DFT results

Q: What does PBE give for AuSiP (space group #160)?
A: The total magnetic moment is 0.00 μB per formula unit.